PBEsol run on Cs2PbO3 [Cmc21] finished: unit cell volume (Z = 4) = 530.5 Å³
PBEsol run on PbGeSi14 [P-42m] finished: unit cell volume (Z = 1) = 342.1 Å³
LDA run on rock-salt CaO [Fm-3m] finished: unit cell volume = 104.5 Å³, number of formula units Z = 4
optB88-vdW run on tetragonal ScAuPd [P4/mmm, #123] finished: unit cell volume = 106.6 Å³, number of formula units Z = 2